Formula & Space group & Method & Result \\
\hline
Lu$_3$Sc$_3$Al$_2$N & Fmm2, no. 42 & r2SCAN+SOC & volume of the unit cell 744.8 Å³; number of formula units Z 4 \\
Ag$_2$PbS$_3$ & P2$_1$/c, no. 14 & DFT (r2SCAN) & volume of the unit cell (24 atoms) 620.6 Å³ \\
B2 CoGa & Pm$\bar{3}$m, no. 221 & DFT (r2SCAN) & volume of the unit cell (Z = 1) 23.30 Å³; volume per atom 11.65 Å³ \\
AlGeP & P3m1, no. 156 & MS2 & volume of the unit cell 128.2 Å³; number of formula units Z 2 \\
NaAgH$_2$O$_2$ & Pm, no. 6 & DFT (PBEsol) & volume of the unit cell (6 atoms) 62.76 Å³ \\
Ag2ScGaSe2Te2 & C2 & DFT (PBEsol) & volume of the unit cell 448.1 Å³; number of atoms in the cell 16 \\
Lu$_2$TiAl$_3$ & R$\bar{3}$m, no. 166 & DFT (r2SCAN) & volume of the unit cell (hexagonal axes, Z = 3) 357.5 Å³ \\
Ba$_3$Sc$_4$O$_9$ & R$\bar{3}$m, no. 166 & hybrid DFT (HSE06) & volume of the unit cell (hexagonal axes, Z = 3) 691.7 Å³ \\
MgInCu4 & F-43m & HISS & volume of the unit cell (24 atoms) 351.4 Å³ \\
RbCrF$_3$ & I4/mcm, no. 140 & DFT (PBE) & volume of the unit cell 327.0 Å³; number of atoms in the cell 20; volume per atom 16.35 Å³ \\
MgCdS$_2$ & P$\bar{4}$m2, no. 115 & PBEsol0 & volume of the unit cell 93.52 Å³; number of formula units Z 1 \\
TaW$_2$MoN$_4$ & Pmm2, no. 25 & DFT (r2SCAN) & volume of the unit cell (Z = 1) 82.54 Å³ \\
LiVCl$_3$ & R$\bar{3}$, no. 148 & r2SCAN+U+rVV10 & volume of the unit cell (hexagonal axes) 584.7 Å³; number of atoms in the cell 30 \\
yttrium monocarbide (YC) & Cmcm, no. 63 & hybrid DFT (HSE06) & volume of the unit cell (Z = 4) 128.2 Å³ \\
MgCdP8 & C2221 & r2SCAN+rVV10 & volume of the unit cell 795.2 Å³; number of formula units Z 4 \\
ScZr2Ir3SnTe2 & Cm & r2SCAN+rVV10 & volume of the unit cell (Z = 2) 378.4 Å³ \\
In$_2$Al$_2$AsBi$_3$ & P3m1, no. 156 & vdW-DF3-opt1 & volume of the unit cell 259.9 Å³; number of formula units Z 1 \\
W$_3$Mo$_4$ & R$\bar{3}$m, no. 166 & PET-OMat-S (machine-learned potential) & volume of the unit cell (hexagonal axes, 21 atoms) 344.8 Å³ \\
Sc4Nb4Sn3Ge & I4mm & r2SCAN+rVV10 & volume of the unit cell 498.8 Å³; number of formula units Z 2 \\
TaIrRuAl & R3m & HISS & volume of the unit cell (hexagonal axes) 174.5 Å³; number of formula units Z 3 \\
Hf3SnO8 & Amm2 & DFT (PBE) & volume of the unit cell 274.6 Å³; number of atoms in the cell 24 \\
HfRh$_5$Ni$_2$ & I4/mmm, no. 139 & DFT (r2SCAN) & volume of the unit cell 218.4 Å³; number of atoms in the cell 16 \\
Fe$_2$TlS$_2$ & I4/mmm, no. 139 & DFT (PBEsol) & volume of the unit cell (10 atoms) 167.7 Å³ \\
Er$_2$MnAl$_3$ & R$\bar{3}$m, no. 166 & DFT (r2SCAN) & volume of the unit cell (hexagonal axes, 18 atoms) 350.6 Å³ \\
TlNbC$_2$ & P6$_3$mc, no. 186 & DFT (r2SCAN) & volume of the unit cell 130.9 Å³; number of atoms in the cell 8; volume per atom 16.36 Å³ \\
MgZr2Au3 & P4/mmm & DFT (r2SCAN) & volume of the unit cell 113.2 Å³; number of atoms in the cell 6 \\
GeSi$_2$O$_6$ & C222, no. 21 & rigid-ion Morse (force field) & volume of the unit cell 268.0 Å³; number of atoms in the cell 18; volume per atom 14.89 Å³ \\
Sc$_2$SnSiSe$_6$ & P6$_3$/mcm, no. 193 & r2SCAN+rVV10 & volume of the unit cell 530.8 Å³; number of formula units Z 2; volume per atom 26.54 Å³ \\
Fe6Sn3SiGe2 & Immm & AM05 & volume of the unit cell (24 atoms) 310.3 Å³ \\
BeZn4SeTe4 & Imm2 & DFT (r2SCAN) & volume of the unit cell 523.1 Å³; number of formula units Z 2 \\
In4AlAs3Sb2 & Imm2 & hybrid DFT (HSE06) & volume of the unit cell (20 atoms) 596.1 Å³ \\
Zn$_4$Hg$_2$Se$_4$TeS & Cm, no. 8 & Stillinger-Weber (force field) & volume of the unit cell 594.7 Å³; number of formula units Z 2 \\